At the r²SCAN + SOC level, positive charge carriers (holes) in monoclinic Zr3Ni2Pd2Sb4 (space group #6) (remark: The undoped crystal's own electrons and holes change the coefficient by 10 μV/K or more up to 10²¹ per cm³ at 300 K, up to 10²¹ at 600 K and up to 10²¹ at 900 K, and the second set's often at heavier doping and lower temperature too. Those values, of which some even have their sign reversed, hang on the overlap, and on giving electrons and holes the same relaxation time. HSE06 gives these bands no gap) shows a Seebeck coefficient at 900 K (doping 1e+18 per cm³) of -34 μV/K, a Seebeck coefficient at 900 K (doping 1e+19 per cm³) of -34 μV/K, a Seebeck coefficient at 900 K (doping 1e+20 per cm³) of -33 μV/K and a Seebeck coefficient at 900 K (doping 1e+21 per cm³) of -21 μV/K.